Calculated properties

formula & symmetry & system & method & result \\
\hline
In3Te4 & R-3m & +1.5% uniaxial strain along [1-100], other dimensions held & r²SCAN+D3(BJ) & average nearest-neighbor distance 2.937 Å; minimum first-shell distance around In 2.870 Å; maximum first-shell bond length around indium 3.269 Å \\
hexagonal Ba₅As₃ & P6₃/mcm, No. 193 & (0001) plane strained biaxially by +4.5%, remaining dimensions unchanged & r²SCAN & average nearest-neighbor distance 3.467 Å; minimum first-shell distance around As 3.410 Å; maximum first-shell bond length around arsenic 3.637 Å \\
orthorhombic ZnTa₂Ti₂ & Fmmm, No. 69 & (010) slab, 4.3-Å-thick slab & r²SCAN & average nearest-neighbor distance 2.662 Å; height difference between the highest and lowest nuclei in the film 2.094 Å; separation of the closest pair of atoms 2.478 Å \\
orthorhombic GaRh₅Y₆ & Immm, No. 71 & (001) slab, 7.2-Å-thick slab & r²SCAN & average nearest-neighbor distance 2.887 Å; height difference between the highest and lowest nuclei in the film 5.057 Å; separation of the closest pair of atoms 2.793 Å \\
tetragonal In₂ScYN₄ & I4̄m2, No. 119 & (001) plane strained biaxially by +4.5%, remaining dimensions unchanged & r²SCAN & average nearest-neighbor distance 2.282 Å; minimum first-shell distance around N 2.249 Å; maximum first-shell bond length around nitrogen 2.474 Å \\
tetragonal NiPd₄Fe₄ & I4/mmm, No. 139 & (110) slab, 11.4-Å-thick slab & GGA-PBEsol & average nearest-neighbor distance 2.578 Å; height difference between the highest and lowest nuclei in the film 9.576 Å; separation of the closest pair of atoms 2.554 Å \\
hexagonal Ti₄C₂AsP & P6̄m2, No. 187 & constrained to the Ti₄C₂SbP lattice & r²SCAN & average nearest-neighbor distance 2.307 Å; average of the 12 shortest interatomic distances from the As site 2.974 Å \\
wolframite-type gallium tantalate & - & (001) slab, 9.9-Å-thick slab & HSE & average nearest-neighbor distance 1.889 Å; height difference between the highest and lowest nuclei in the film 9.087 Å; separation of the closest pair of atoms 1.821 Å \\
CoPdNi2 & P-6m2 & (11-20) surface, 6.4 Å film & GGA-PBEsol & average nearest-neighbor distance 2.399 Å; height difference between the highest and lowest nuclei in the film 5.482 Å; separation of the closest pair of atoms 2.320 Å \\
monoclinic Cd₂PbSeTe₂ & Cm, No. 8 & (010) slab, 11.3-Å-thick slab & HSE & average nearest-neighbor distance 2.759 Å; height difference between the highest and lowest nuclei in the film 9.618 Å; separation of the closest pair of atoms 2.592 Å \\
Co3Si & Pm-3m & (311) surface, 10.4 Å film & r²SCAN & average nearest-neighbor distance 2.284 Å; height difference between the highest and lowest nuclei in the film 8.872 Å; separation of the closest pair of atoms 2.240 Å \\
Ru3Te4 & R-3m & on the lattice of Pt3Te4 & r²SCAN+rVV10 & average nearest-neighbor distance 2.626 Å; average of the 6 shortest interatomic distances from the Ru site 2.617 Å \\
tetragonal Mg₄CuIr & P4/mmm, No. 123 & constrained to the IrCuIn₄ lattice & r²SCAN & average nearest-neighbor distance 2.708 Å; average of the 4 shortest interatomic distances from the Mg site 2.742 Å \\
tetragonal BaGeP₂ & I4̄2d, No. 122 & (110) slab, 15.2-Å-thick slab & HSE & average nearest-neighbor distance 2.510 Å; height difference between the highest and lowest nuclei in the film 13.92 Å; separation of the closest pair of atoms 2.168 Å \\
cubic SnIrRuMg & F4̄3m, No. 216 & (110) slab, 8.9-Å-thick slab & r²SCAN & average nearest-neighbor distance 2.673 Å; height difference between the highest and lowest nuclei in the film 6.956 Å; separation of the closest pair of atoms 2.612 Å \\
orthorhombic InLaOSe₂ & Aem2, No. 39 & (110) slab, 5.3-Å-thick slab & HSE & average nearest-neighbor distance 2.391 Å; height difference between the highest and lowest nuclei in the film 6.602 Å; separation of the closest pair of atoms 2.155 Å \\
trigonal CuLaMgP₂ & P3m1, No. 156 & (112̄0) slab, 4.1-Å-thick slab & HSE & average nearest-neighbor distance 2.475 Å; height difference between the highest and lowest nuclei in the film 2.099 Å; separation of the closest pair of atoms 2.344 Å \\